Computed values

orthorhombic La$_3$ReO$_8$ (Cmcm), conduction-band electrons; r2SCAN + SOC; Seebeck coefficient at 300 K and a carrier concentration of 1e+18 cm⁻³: -671 μV K⁻¹; Seebeck coefficient at 300 K and a carrier concentration of 1e+19 cm⁻³: -473 μV K⁻¹; Seebeck coefficient at 300 K and a carrier concentration of 1e+20 cm⁻³: -276 μV K⁻¹; Seebeck coefficient at 300 K and a carrier concentration of 1e+21 cm⁻³: -91 μV K⁻¹
orthorhombic Sb$_3$AsS$_6$ (Cmc2$_1$); r2SCAN+rVV10; volumetric mass density: 3.89 g/cc